At the r2SCAN shifted to the HSE06 gap level, yttrium scandate in R3̄ shows a threshold energy for direct absorption of 1 per micrometer of 6.34 eV, a calculated blueshift of the absorption onset from the bandgap of 0.13 eV, a threshold energy for direct absorption of 10 per micrometer of 6.48 eV, a direct-transition absorption coefficient α(589 nm) of 0.00 per μm and an ideal solar cell efficiency for a 0.5 μm thick absorber with direct absorption only of 0.0 %.
At the r2SCAN+SOC level, SrPtSi₃ (strontium platinum silicide) in I4mm shows a density of states N(E) averaged over approximately EF ± 0.2 eV of 0.283 states/eV per atom.
At the r²SCAN level, intermetallic Sr₂Ni₃ in Cmce shows a principal component of the electric field gradient at the strontium site of -5.65 ×10²¹ V/m², an electric field gradient asymmetry η at the strontium nucleus of 0.70, an abs(CQ) for Sr of 41.7 MHz and a highest ν_NQR(Sr) of 6.67 MHz.
At the r²SCAN level, Mg2(SeO3)F2 in Pnma shows a vibrational free energy at 50 K of 68 meV per atom, a vibrational free energy at 100 K of 66 meV per atom, a vibrational free energy at 200 K of 59 meV per atom, a vibrational free energy at 298 K of 43 meV per atom, a vibrational free energy at 600 K of -39 meV per atom and a vibrational free energy at 1000 K of -204 meV per atom.
At the r2SCAN+rVV10 level, RbTlHg₂Se₄ (rubidium thallium mercury selenide) in I222 shows a ΔE_hull of 10 meV per atom, an energy of cohesion of 2.46 eV/atom, a mass per unit volume of 6.62 g/cc and a formation energy E_f calculated with spin–orbit coupling (SOC) of -0.528 eV/atom.
At the r²SCAN level, ScMg2Sn3 in Cmmm shows an E_form of -0.3 eV/atom.
At the r2SCAN+rVV10 level, C₁₀H₂₂O₄SeSn₂ in P1̄ shows a bulk modulus of 12 GPa.
According to r²SCAN, Rb₂NaGaO₃ (rubidium sodium gallium oxide) in C2/m has an abs(CQ) for Ga of 35.8 MHz and a highest ν_NQR(Ga) of 18.1 MHz.
At the HSE level, intermetallic Fe₆Al₅Ga₃ in Pm (remark: doubtful: the result may owe much to the strain of another method's geometry) shows a density of states N(E) averaged over approximately EF ± 0.4 eV of 0.241 states/eV per atom and a DOS spin polarization near EF of -5.71 %.
At the r²SCAN level, Fr2RbYbF6 in Fm-3m shows a ΔE to next VB (same spin) of 0.00 eV and an absolute VBM↑–VBM↓ separation of 0.97 eV.
At the r2SCAN with HSE06 band edges level, a V_S center in Rb₂Ag₄S₃ (rubidium silver sulfide) in C2/m (Wyckoff 4i, x = 0.03, y = 0, z = 0.77, growth conditions giving the defect its lowest formation energy) (remark: further charges may be stable) shows an E_form at the VBM (q = +2) of 0.76 eV, an E_form at the VBM (q = +1) of 1.18 eV and an E_form at the VBM (q = 0) of 1.57 eV.
According to r²SCAN, Ca2InNbO6 in P21/c has an rms displacement of Ca along the a axis at 298 K of 0.084 Å, a √⟨u_b²⟩ of Ca at 298 K of 0.079 Å, a Ca c-axis RMS displacement at 298 K of 0.091 Å, an rms displacement of In along the a axis at 298 K of 0.062 Å, a √⟨u_b²⟩ of In at 298 K of 0.059 Å and an In c-axis RMS displacement at 298 K of 0.060 Å.
According to r2SCAN+rVV10, Cd2ZrF8·6H2O in C2/c has a principal component of the electric field gradient at the cadmium site of -8.21 ×10²¹ V/m², an electric field gradient asymmetry η at the cadmium nucleus of 0.63, a principal component of the electric field gradient at the zirconium site of 6.16 ×10²¹ V/m², an electric field gradient asymmetry η at the zirconium nucleus of 0.00, an abs(CQ) for Zr of 26.2 MHz and a highest ν_NQR(Zr) of 7.86 MHz.
According to r2SCAN+rVV10 with HSE06 band edges, cubic PbTe(110) covered by orthorhombic Ca₃SiO(001) has a VBO (Ca₃SiO − PbTe) of 1.19 eV and a CBO (Ca₃SiO − PbTe) of 1.36 eV.
According to r²SCAN, Zr₉W₄B (zirconium tungsten boride) in P6₃/mmc has a 4d-projected electron count per Zr site in the occupied bands of 3.0, an occupied Zr 4d band centre relative to EF of -1.58 eV, a 5d-projected electron count per W site in the occupied bands of 5.0, an occupied W 5d band centre relative to EF of -2.12 eV, a 2p-projected electron count per B site in the occupied bands of 2.7 and an occupied B 2p band centre relative to EF of -2.03 eV.
At the vdW-DF3-opt2 level, Sr2Sc2Sn2O in I4/mmm shows a calculated energy gap of 0.0 eV.
According to r2SCAN+rVV10 shifted to the HSE06 gap, Br₅CK₂OOs in Pnma has a refractive index in the long-wavelength limit of 1.97, a high-frequency relative permittivity of 3.87, an index of refraction at 589 nm of 2.35, an optical birefringence (λ → ∞) of 0.065, a birefringence at 589 nm of 0.152 and a threshold energy for direct absorption of 1 per micrometer of 2.06 eV.
At the HSE06+SOC level, holes in tetragonal Na3PS4 in P-421c shows a peak τ-scaled power factor σS²/τ at 300 K of 13 ×10¹⁰ W/(m K² s), a peak τ-scaled power factor σS²/τ at 600 K of 35 ×10¹⁰ W/(m K² s) and a peak τ-scaled power factor σS²/τ at 900 K of 48 ×10¹⁰ W/(m K² s).
According to r²SCAN, Sr₂Pd₃InGe₄ (strontium palladium indium germanide) in P4̄m2 has an unscreened Drude ħω_p of 4.78 eV, a minimum Drude plasma frequency over polarization directions of 3.57 eV, an energy of the lowest plasmon mode of 12.92 eV, a localised surface plasmon Q factor (−ε1/ε2) for 633 nm light of 0.40, an αs (opaque sample) of 39 % and a visible light transmittance of a 10 nm film of 40 %.
At the r²SCAN level, PrCd3P3 in P63/mmc (remark: 4f levels left out) shows a ΔE_hull of 0.0 meV per atom and a mass per unit volume of 5.61 g/cc.
According to SevenNet-l3i5 (machine-learned potential), Al₂FeIr₂PdTi₂ in P4̄m2 ((001) biaxial strain, ε = -2%) has a wavenumber of the lowest-lying optical phonon at the Brillouin zone centre (negative if imaginary) of 53.54 cm^-1.
At the HSE level, strontium nitride hydride in Fd3̄m shows a mass per unit volume of 4.008 g/cc, a mean nearest-neighbour (NN) spacing of 2.646 Å, a unit cell dimension a of 10.80 Å and a mean H-site bond distance (CN = 6) of 2.827 Å.
According to r²SCAN, largely disordered PtZr on amorphous HfO2 with 4.5 O/nm² between them (remark: a learned potential made the glass; this method failed its lab check) has a gate electrode EWF of 3.960 eV.
At the r²SCAN level, PdIr5S8 in F-43m shows a bulk modulus of 151 GPa.
At the r²SCAN level, MgTa₂N₄ (magnesium tantalum nitride) in Cmcm shows a shear modulus G of 93.4 GPa, an elastic modulus of 245 GPa, a Poisson's ratio σ of 0.31, a mass per unit volume of 9.45 g/cc, a bulk modulus −V(∂P/∂V) of 216 GPa and a universal anisotropy factor AU of 3.0.
At the r²SCAN level, MgAg2GeS4 in P-42m shows a harmonic mean of the directional hole effective masses of 1.455 m_e.
At the r2SCAN+rVV10 with HSE06 band edges level, Ti(0001) in contact with BaF₂(111) (fluorite structure) shows an electron barrier height of 1.81 eV.
At the r²SCAN level, intermetallic Mg₂IrSn in P6₃/mmc shows an E_form of -0.5 eV/atom.
According to r2SCAN+rVV10, the (102) facet of As₁₆S₁₇ in P1 (remark: perhaps lowered by a distortion) has an E_surf of 0.2 J m⁻².
At the r²SCAN level, heazlewoodite (trinickel disulfide) shows an unscreened plasma energy ħω_pl of 3.2 eV, an rms Fermi velocity of 0.35 ×10⁶ m/s, a ħω_ln of 26 meV, a ħω̄_2 of 30 meV, an Eliashberg function moment 2∫ω α²F(ω) dω of 150 meV² and a phonon energy at 50% of the integrated e-ph coupling strength λ of 27 meV.
According to r²SCAN, HoHg2 in P6/mmm has an interband contribution to ε2 at 3 eV of 12 and an interband contribution to ε2 at 5 eV of 8.0.
According to r²SCAN, intermetallic LaPt₄In₆ in I4̄2m has a partial DOS of La 5d states at EF per eV and La atom of 0.25, a partial DOS of La 4f states at EF per eV and La atom of 0.021, a partial DOS of Pt 5d states at EF per eV and Pt atom of 0.13, a partial DOS of In 5s states at EF per eV and In atom of 0.016 and a partial DOS of In 5p states at EF per eV and In atom of 0.16.